Simulation summary

Zr4C3 (P2/c)
functional: r2SCAN
mass density: 6.32 g/cm^3
formation energy with respect to competing phases: 0 meV atom⁻¹
crystal binding energy relative to isolated atoms: 7.45 eV/atom
electronic DOS g(E_F): 0.34 per eV per atom

LaYIn2Se4 (P2/m)
functional: r2SCAN+rVV10
valence-band separation E_v1 − E_v2: 0.73 eV

C6H9NO5S (P2_1)
functional: r2SCAN+rVV10
electron effective mass m_n* (density of states): 5.7 mₑ
N_C (300 K): 3.5e+20 cm⁻³
energy difference between the first and second conduction bands: 0.19 eV
hole eff. mass: 14 mₑ
hole DOS mass m_dh: 10 mₑ
effective density of states in the valence band at 300 K: 8e+20 cm⁻³

Mg2NiO4 (Imma)
functional: PET-OMAD-S (machine-learned potential)
lowest ω_opt(Γ) (< 0 if imaginary): 207.0 cm^-1

MnNi2ZnN (P4/mmm)
functional: r2SCAN
3d-projected electron count per Mn site in the occupied bands: 5.6
normalized first moment of the occupied Mn 3d projected density of states about E_F: -3.07 eV
3d-projected electron count per Ni site in the occupied bands: 8.8
normalized first moment of the occupied Ni 3d projected density of states about E_F: -1.95 eV
3d-projected electron count per Zn site in the occupied bands: 10
normalized first moment of the occupied Zn 3d projected density of states about E_F: -7.52 eV

Rb2ZnO2 (Ibam)
functional: PBEsol
modulus of rigidity (Hill average): 10.98 GPa
polycrystalline Young's modulus (Hill): 30.25 GPa
ν_VRH: 0.378
polycrystalline longitudinal sound velocity: 3.405 km s⁻¹
transverse wave speed c_T in a polycrystalline solid: 1.510 km s⁻¹

MnCo2 (Cmcm), (001) surface, 3.9 Å film
functional: vdW-DF2
vacuum work function: 5.4 eV

HfRh3B (Pm-3m), holes
functional: r2SCAN + SOC
remark: The undoped crystal's own electrons and holes change the coefficient by 10 μV/K or more up to 10²⁰ per cm³ at 300 K, up to 10²¹ at 600 K and up to 10²¹ at 900 K, and the second set's often at heavier doping and lower temperature too. Those values, of which some even have their sign reversed, hang on the gap, and on giving electrons and holes the same relaxation time. r2SCAN usually makes a gap too narrow. HSE06 gives these bands a gap of 0.11 eV
thermoelectric power (TEP) at 900 K with doping of 1e+18 per cubic centimetre: -20 μV/K
thermoelectric power (TEP) at 900 K with doping of 1e+19 per cubic centimetre: -15 μV/K
thermoelectric power (TEP) at 900 K with doping of 1e+20 per cubic centimetre: 34 μV/K
thermoelectric power (TEP) at 900 K with doping of 1e+21 per cubic centimetre: 188 μV/K

amorphous Sn0.7Al0.3O1.85 on InGaAs2
functional: dielectric-dependent PBE0
remark: a learned potential made the glass; this method failed its lab check
theoretical energy gap of the insulator: 3.742 eV

TlThSe2Cl (P2_1/m)
functional: HSE06
theoretical minimum direct energy gap: 2.90 eV
theoretical band-gap energy (incl. SOC): 2.63 eV
theoretical E_g^dir (with SOC): 2.87 eV

YCrOTe2 (C2/m)
functional: r2SCAN
shear modulus G: 32.6 GPa
E: 84.0 GPa
Poisson's ratio: 0.29
mass density: 6.33 g/cm^3
inverse volume compressibility: 62.9 GPa
universal anisotropy: 0.50

MnHf4S8 (R-3m)
functional: r2SCAN
magnitude of the spin contribution to the manganese magnetic moment in the presence of SOC: 4.26 μ_B

HfTi3 (P63/mmc), (10-10) surface
functional: r2SCAN
γ_surf: 2.1 J m⁻²

MnPt2Cu (I4/mmm)
functional: r2SCAN
dip position in the reflection spectrum: 570 nm
dip reflectance: 55 %

Al0.8125Ga0.1875Sb/In0.6875Ga0.3125As0.5625Sb0.4375 on GaSb(110)
functional: HSE06 + SOC
CBO (second layer − the first layer): -1.103 eV
VBO (first layer − the second layer): -0.072 eV
theoretical band gap E_g of the first layer: 1.359 eV
theoretical band gap E_g of the second layer: 0.184 eV

ZnN4H8Cl2 (C2/m), S_Cl center, 1/6 substitution
functional: PBEsol
energy of substitution: 3.1 eV

BaCu2Sb2 (P4/nmm)
functional: r2SCAN
L*: 69
redness (a*): -3
b*: -9
metric chroma C*_ab: 10

Zr2NiP (P21/m)
functional: r2SCAN
root-mean-square displacement of Zr along one axis at 298 K: 0.064 Å
root-mean-square displacement of Ni along one axis at 298 K: 0.071 Å
root-mean-square displacement of P along one axis at 298 K: 0.067 Å

NiRh2Cu (Pmm2)
functional: r2SCAN
d_NN(Rh–Cu): 2.52 Å
d_NN(Ni–Rh): 2.54 Å

GdFeNi4(211) (Pmma)
functional: r2SCAN
γ_surf: 2.1 J m⁻²

CaFeCoSiP (Imm2)
functional: OFR2
density of electronic states g(E) within roughly 0.4 eV on either side of the Fermi level: 0.478 states/eV per atom

divanadium carbide/silicon (001) contact
functional: r2SCAN
interfacial energy γ: 1.42 J m⁻²

Ru4Si3 (Pnma)
functional: r2SCAN
4d-projected electron count per Ru site in the occupied bands: 7.5
normalized first moment of the occupied Ru 4d projected density of states about E_F: -2.94 eV
3p-projected electron count per Si site in the occupied bands: 2.6
normalized first moment of the occupied Si 3p projected density of states about E_F: -4.83 eV

Ba2Pd3AuGe4 (P-4m2)
functional: r2SCAN
imaginary part of the interband dielectric function at 0.5 eV: 65
imaginary part of the interband dielectric function at 0.75 eV: 48
imaginary part of the interband dielectric function at 1 eV: 32
imaginary part of the interband dielectric function at 1.25 eV: 21
imaginary part of the interband dielectric function at 1.5 eV: 22
imaginary part of the interband dielectric function at 2 eV: 11